Calculated properties

When BeMg₄Se₅ (beryllium magnesium selenide) [I4̄] is calculated with r2SCAN, the E_form is -1.34 eV per atom.
When Co₆AlGe (cobalt aluminum germanide) [P4/mmm] is calculated with r2SCAN, the E_form is -0.13 eV per atom.
We ran PBEsol on MgZr2N [R3m] and found that its E_form is -0.97 eV per atom.
When BiCu₆O₈ (bismuth copper oxide) [Fm3̄m] is calculated with r2SCAN, the E_form is -0.78 eV per atom.
When the Hf-Fe-Zn compound HfFe₆Zn₆ [Immm] is calculated with r2SCAN, the E_form is 0.00 eV per atom.
We ran r2SCAN on MgSeO₃ (magnesium selenite) [Pnma] and found that its E_form is -1.75 eV per atom. When MgSeO3 (phase not stated) is measured, the formation enthalpy is -900.34 kJ/mol (298.15 K, solution calorimetry).
We ran r2SCAN+U on ZnWO₃ (zinc tungsten oxide) [C2/c] and found that its E_form is -1.79 eV per atom.
We ran r2SCAN on the Ag-Zn-Ga compound AgZn₂Ga₄ [P1] and found that its E_form is 0.08 eV per atom.
We ran r2SCAN+rVV10 on Y₅AgTe₄ (yttrium silver telluride) [I4/m] and found that its E_form is -1.30 eV per atom.
When Mg5Zn2Ga5 [C2/m] is calculated with r2SCAN, the E_form is -0.10 eV per atom.
We ran PBEsol on Ba₂CuAgSb₂ (barium copper silver antimonide) [P6̄m2] (1 + 1 superlattice) and found that its E_form is -0.74 eV per atom.
We ran r2SCAN+U+rVV10 on Cs₃CuBr₅ (cesium copper bromide) [I422] and found that its E_form is -1.52 eV per atom.